Q: What does PET-OMat-S (machine-learned potential) give for trigonal HfZr2CN2 (P3m1, no. 156)?
A: The unit cell volume is 73.80 Å³, the number of atoms in the cell is 6 and the volume per atom is 12.30 Å³.

Task: estimate the LDA result for triclinic ZnCdAl2I8 (P1, no. 1).
Answer: unit cell volume 397.3 Å³ and number of formula units Z 1

Task: estimate the EAM (force field) result for Ag2AuCu2 (Cm) (remark: doubtful: it relaxed to a cell whose proportions differ from the given one's by over 8%).
Answer: unit cell volume (10 atoms) 151.8 Å³ and volume per atom 15.18 Å³

Task: estimate the r²SCAN result for orthorhombic TaMoRuNi5 (Pmm2, no. 25).
Answer: unit cell volume (Z = 1) 98.40 Å³